Computed values

Q: What does r2SCAN meta-GGA give for hexagonal Hf3NiPd2Ga3 (P-6)?
A: The quadrupole coupling size (Ga) is 14.3 MHz and the highest NQR line (Ga) is 8.22 MHz.

Q: What does r2SCAN meta-GGA give for orthorhombic RbLuCuS3 (Cmcm)?
A: The quadrupole coupling size (Lu) is 715 MHz, the highest NQR line (Lu) is 151 MHz, the field gradient Vzz (Cu) is 4.32 ×10²¹ V/m², the field gradient's asymmetry (Cu) is 0.82, the quadrupole coupling size (Cu) is 23.0 MHz and the highest NQR line (Cu) is 12.7 MHz.

Q: What does r2SCAN+rVV10 give for orthorhombic InAsS3 (Pnma)?
A: The quadrupole coupling size (As) is 122 MHz and the highest NQR line (As) is 60.9 MHz.

Task: estimate the r2SCAN+rVV10 result for monoclinic KNaAuP (P2_1/m).
Answer: quadrupole coupling size (Na) 1.62 MHz, highest NQR line (Na) 0.818 MHz, field gradient Vzz (P) -3.46 ×10²¹ V/m² and field gradient's asymmetry (P) 0.08

Task: estimate the r2SCAN meta-GGA result for ScV4Al8 (I4/mmm).
Answer: quadrupole coupling size (V) 6.89 MHz and highest NQR line (V) 1.47 MHz

Task: estimate the r2SCAN meta-GGA result for trigonal CaMgAg2Al2 (P-3m1).
Answer: quadrupole coupling size (Al) 8.15 MHz and highest NQR line (Al) 2.45 MHz

Task: estimate the r2SCAN meta-GGA result for tetragonal La4ZrN5 (I4).
Answer: quadrupole coupling size (Zr) 47.6 MHz and highest NQR line (Zr) 14.3 MHz

Q: What does r2SCAN+rVV10 give for AgSn2SeS3 (R-3m)?
A: The quadrupole coupling size (S) is 5.89 MHz and the highest NQR line (S) is 3.37 MHz.

Q: What does r2SCAN meta-GGA give for BaCoGe2 (Cmcm)?
A: The quadrupole coupling size (Co) is 15.0 MHz and the highest NQR line (Co) is 3.11 MHz.